Simulation summary

r²SCAN shifted to the HSE06 gap run on Ho3Al5O12 garnet (remark: 4f levels left out) finished: refractive index n (λ → ∞) = 1.79, high-frequency dielectric constant ε_∞ = 3.21, refractive index n (λ = 589 nm) = 1.81, Abbe number V_d = 66, direct absorption onset at α = 1 μm⁻¹ = 6.93 eV, computed onset energy in excess of the band gap E_g = 0.58 eV; vs experiment: refractive index 1.863 (garnet, single crystal, at 589 nm)
r²SCAN shifted to the HSE06 gap run on LaSiBO5 stillwellite (P3121) finished: refractive index n (λ → ∞) = 1.73, high-frequency dielectric constant ε_∞ = 2.99, refractive index n (λ = 589 nm) = 1.74, long-wavelength birefringence = 0.006, birefringence Δn at 589 nm = 0.006, Abbe number V_d = 76
r²SCAN+rVV10 shifted to the HSE06 gap run on AlCl4 (C2/m) finished: refractive index n (λ → ∞) = 1.66, high-frequency dielectric constant ε_∞ = 2.76, refractive index n (λ = 589 nm) = 1.68, long-wavelength birefringence = 0.104, birefringence Δn at 589 nm = 0.110, Abbe number V_d = 53
r²SCAN+rVV10 shifted to the HSE06 gap run on C9H6N2O5 (P-1) finished: refractive index n (λ → ∞) = 1.85, high-frequency dielectric constant ε_∞ = 3.41, refractive index n (λ = 589 nm) = 1.96, long-wavelength birefringence = 0.637, birefringence Δn at 589 nm = 0.819, Abbe number V_d = 7.7
r²SCAN+U shifted to the HSE06 gap run on NiP3O9 (Pbcm) finished: refractive index n (λ → ∞) = 1.72, high-frequency dielectric constant ε_∞ = 2.95, refractive index n (λ = 589 nm) = 1.84, long-wavelength birefringence = 0.220, birefringence Δn at 589 nm = 0.341, direct absorption onset at α = 1 μm⁻¹ = 2.54 eV
r²SCAN shifted to the HSE06 gap run on Li2LaAtO6 (R-3) finished: refractive index n (λ → ∞) = 1.96, high-frequency dielectric constant ε_∞ = 3.84, refractive index n (λ = 589 nm) = 2.03, long-wavelength birefringence = 0.032, birefringence Δn at 589 nm = 0.035, Abbe number V_d = 17
r²SCAN+rVV10 shifted to the HSE06 gap run on Ba2CaPbSe4 (P2/m) finished: refractive index n (λ → ∞) = 2.50, high-frequency dielectric constant ε_∞ = 6.26, refractive index n (λ = 589 nm) = 2.71, long-wavelength birefringence = 0.045, birefringence Δn at 589 nm = 0.066, Abbe number V_d = 9.1
r²SCAN+rVV10 shifted to the HSE06 gap run on FrGdSe2 (R-3m) finished: refractive index n (λ → ∞) = 2.33, high-frequency dielectric constant ε_∞ = 5.41, refractive index n (λ = 589 nm) = 2.49, long-wavelength birefringence = 0.061, birefringence Δn at 589 nm = 0.086, direct absorption onset at α = 1 μm⁻¹ = 3.10 eV
r²SCAN+U shifted to the HSE06 gap run on MnPdRuO6 (C2/c) finished: refractive index n (λ → ∞) = 3.18, high-frequency dielectric constant ε_∞ = 10.1, refractive index n (λ = 589 nm) = 3.77, long-wavelength birefringence = 0.204, birefringence Δn at 589 nm = 0.420, direct absorption onset at α = 1 μm⁻¹ = 1.68 eV
r²SCAN shifted to the HSE06 gap+SOC run on Bi3TaO7 (C2221) finished: refractive index n (λ → ∞) = 2.46, high-frequency dielectric constant ε_∞ = 6.05, refractive index n (λ = 589 nm) = 2.60, long-wavelength birefringence = 0.045, birefringence Δn at 589 nm = 0.051, Abbe number V_d = 13
r²SCAN shifted to the HSE06 gap run on MgPdTeO6 (P-31c) finished: refractive index n (λ → ∞) = 2.21, high-frequency dielectric constant ε_∞ = 4.89, refractive index n (λ = 589 nm) = 2.31, long-wavelength birefringence = 0.250, birefringence Δn at 589 nm = 0.294, Abbe number V_d = 16
r²SCAN shifted to the HSE06 gap run on Y5BiP6 (C2/m) finished: refractive index n (λ → ∞) = 3.70, high-frequency dielectric constant ε_∞ = 13.7, refractive index n (λ = 589 nm) = 4.52, long-wavelength birefringence = 0.013, birefringence Δn at 589 nm = 0.042, direct absorption onset at α = 1 μm⁻¹ = 1.36 eV
r²SCAN+rVV10 shifted to the HSE06 gap run on Ba2SnS4 (P21/c) finished: refractive index n (λ → ∞) = 2.25, high-frequency dielectric constant ε_∞ = 5.08, refractive index n (λ = 589 nm) = 2.37, long-wavelength birefringence = 0.028, birefringence Δn at 589 nm = 0.032, Abbe number V_d = 14
r²SCAN shifted to the HSE06 gap run on KInP2O7 (P21/c) finished: refractive index n (λ → ∞) = 1.58, high-frequency dielectric constant ε_∞ = 2.49, refractive index n (λ = 589 nm) = 1.59, long-wavelength birefringence = 0.010, birefringence Δn at 589 nm = 0.011, Abbe number V_d = 74
r²SCAN shifted to the HSE06 gap run on KTm2Cu3Se5 (Cmcm) finished: refractive index n (λ → ∞) = 2.70, high-frequency dielectric constant ε_∞ = 7.30, refractive index n (λ = 589 nm) = 3.02, long-wavelength birefringence = 0.143, birefringence Δn at 589 nm = 0.210, direct absorption onset at α = 1 μm⁻¹ = 2.43 eV
r²SCAN+U shifted to the HSE06 gap run on MgMnSi4O10 (P4/ncc) finished: refractive index n (λ → ∞) = 1.59, high-frequency dielectric constant ε_∞ = 2.53, refractive index n (λ = 589 nm) = 1.60, long-wavelength birefringence = 0.002, birefringence Δn at 589 nm = 0.002, Abbe number V_d = 70
r²SCAN shifted to the HSE06 gap run on Sr5Ru2N7 (P-1) finished: refractive index n (λ → ∞) = 2.91, high-frequency dielectric constant ε_∞ = 8.46, refractive index n (λ = 589 nm) = 2.74, long-wavelength birefringence = 0.435, birefringence Δn at 589 nm = 0.805, direct absorption onset at α = 1 μm⁻¹ = 1.44 eV
r²SCAN+rVV10 shifted to the HSE06 gap run on K2AsH (Cmcm) finished: refractive index n (λ → ∞) = 1.97, high-frequency dielectric constant ε_∞ = 3.88, refractive index n (λ = 589 nm) = 2.33, long-wavelength birefringence = 0.188, birefringence Δn at 589 nm = 0.577, direct absorption onset at α = 1 μm⁻¹ = 2.04 eV
r²SCAN shifted to the HSE06 gap run on RbNaSeO3 (P-3m1) finished: refractive index n (λ → ∞) = 1.69, high-frequency dielectric constant ε_∞ = 2.86, refractive index n (λ = 589 nm) = 1.72, long-wavelength birefringence = 0.116, birefringence Δn at 589 nm = 0.126, Abbe number V_d = 42
r²SCAN+rVV10 shifted to the HSE06 gap run on C10H8BrN3O2 (P-1) finished: refractive index n (λ → ∞) = 1.85, high-frequency dielectric constant ε_∞ = 3.43, refractive index n (λ = 589 nm) = 1.92, long-wavelength birefringence = 0.328, birefringence Δn at 589 nm = 0.415, Abbe number V_d = 14
r²SCAN shifted to the HSE06 gap run on RbPuO(AsO4) (C2/c) finished: refractive index n (λ → ∞) = 1.85, high-frequency dielectric constant ε_∞ = 3.41, refractive index n (λ = 589 nm) = 1.91, long-wavelength birefringence = 0.307, birefringence Δn at 589 nm = 0.415, direct absorption onset at α = 1 μm⁻¹ = 3.15 eV
r²SCAN shifted to the HSE06 gap run on BaPbSn (P3m1) finished: refractive index n (λ → ∞) = 7.19, high-frequency dielectric constant ε_∞ = 51.7, refractive index n (λ = 589 nm) = 4.03, long-wavelength birefringence = 2.952, birefringence Δn at 589 nm = 0.887, direct absorption onset at α = 1 μm⁻¹ = 0.23 eV
r²SCAN+rVV10 shifted to the HSE06 gap run on Fr2NaBi (P63/mmc) finished: refractive index n (λ → ∞) = 3.00, high-frequency dielectric constant ε_∞ = 9.01, refractive index n (λ = 589 nm) = 2.55, long-wavelength birefringence = 0.216, birefringence Δn at 589 nm = 0.431, direct absorption onset at α = 1 μm⁻¹ = 0.58 eV
r²SCAN shifted to the HSE06 gap run on NaEuAs2O7 (C2) finished: refractive index n (λ → ∞) = 1.65, high-frequency dielectric constant ε_∞ = 2.73, refractive index n (λ = 589 nm) = 1.67, long-wavelength birefringence = 0.035, birefringence Δn at 589 nm = 0.039, Abbe number V_d = 41
r²SCAN shifted to the HSE06 gap+SOC run on 6H-CdI2 (P-3m1) finished: refractive index n (λ → ∞) = 2.23, high-frequency dielectric constant ε_∞ = 4.98, refractive index n (λ = 589 nm) = 2.34, long-wavelength birefringence = 0.034, birefringence Δn at 589 nm = 0.038, Abbe number V_d = 15; vs experiment: CdI2 (phase not stated): refractive index 2.7 (at 600 nm), electronic permittivity 4.6 (in the basal plane, infrared reflectivity), size of the birefringence 0.2 (single crystal, at 650 nm, approximate, uniaxial negative)
r²SCAN+U+rVV10 shifted to the HSE06 gap run on KIn2TiCl6 (P-1) finished: refractive index n (λ → ∞) = 1.93, high-frequency dielectric constant ε_∞ = 3.72, refractive index n (λ = 589 nm) = 2.00, long-wavelength birefringence = 0.053, birefringence Δn at 589 nm = 0.065, direct absorption onset at α = 1 μm⁻¹ = 2.63 eV
r²SCAN+U shifted to the HSE06 gap run on Sr2ZrMoO6 (P21/c) finished: refractive index n (λ → ∞) = 2.23, high-frequency dielectric constant ε_∞ = 4.97, refractive index n (λ = 589 nm) = 2.05, long-wavelength birefringence = 0.078, birefringence Δn at 589 nm = 0.454, direct absorption onset at α = 1 μm⁻¹ = 1.77 eV
r²SCAN shifted to the HSE06 gap run on NdBi2O4Br (P4/mmm) finished: refractive index n (λ → ∞) = 2.28, high-frequency dielectric constant ε_∞ = 5.21, refractive index n (λ = 589 nm) = 2.38, long-wavelength birefringence = 0.125, birefringence Δn at 589 nm = 0.139, direct absorption onset at α = 1 μm⁻¹ = 3.04 eV
r²SCAN+rVV10 shifted to the HSE06 gap run on CsLaCdTe3 (Cmcm) finished: refractive index n (λ → ∞) = 2.50, high-frequency dielectric constant ε_∞ = 6.23, refractive index n (λ = 589 nm) = 2.76, long-wavelength birefringence = 0.131, birefringence Δn at 589 nm = 0.189, direct absorption onset at α = 1 μm⁻¹ = 2.59 eV
r²SCAN shifted to the HSE06 gap+SOC run on Tl3ThCl7 (Cm) finished: refractive index n (λ → ∞) = 1.97, high-frequency dielectric constant ε_∞ = 3.88, refractive index n (λ = 589 nm) = 2.03, long-wavelength birefringence = 0.025, birefringence Δn at 589 nm = 0.029, Abbe number V_d = 23
r²SCAN+U shifted to the HSE06 gap run on HoMnTeO6 (C2/c) finished: refractive index n (λ → ∞) = 1.94, high-frequency dielectric constant ε_∞ = 3.75, refractive index n (λ = 589 nm) = 1.98, long-wavelength birefringence = 0.158, birefringence Δn at 589 nm = 0.177, Abbe number V_d = 31
r²SCAN+rVV10 shifted to the HSE06 gap run on KCdIrCl6 (P312) finished: refractive index n (λ → ∞) = 1.82, high-frequency dielectric constant ε_∞ = 3.31, refractive index n (λ = 589 nm) = 1.86, long-wavelength birefringence = 0.046, birefringence Δn at 589 nm = 0.054, Abbe number V_d = 30